Computed values

Calculations on Pr(NH2SO3)3·2H2O (P-1) with r2SCAN+rVV10 yield a mean Bader basin volume (Pr) of 16.4 Å³, a mean Bader basin volume (N) of 15.1 Å³, a mean Bader basin volume (H) of 2.6 Å³, a mean Bader basin volume (S) of 3.9 Å³ and a mean Bader basin volume (O) of 16.6 Å³. With DFT (r2SCAN), we obtain for Li4CrVTe2O12 (P1) a mean Bader basin volume (Li) of 2.9 Å³, a mean Bader basin volume (Cr) of 7.7 Å³, a mean Bader basin volume (V) of 6.4 Å³, a mean Bader basin volume (Te) of 8.6 Å³ and a mean Bader basin volume (O) of 12.6 Å³. With DFT (r2SCAN), we obtain for HgHf2 (I4/mmm) a mean Bader basin volume (Hf) of 18.3 Å³ and a mean Bader basin volume (Hg) of 26.1 Å³. Calculations on U2MnBa3S9 (P-3m1) with r2SCAN+rVV10 yield a mean Bader basin volume (Ba) of 28.4 Å³, a mean Bader basin volume (Mn) of 10.2 Å³, a mean Bader basin volume (U) of 17.5 Å³ and a mean Bader basin volume (S) of 28.8 Å³.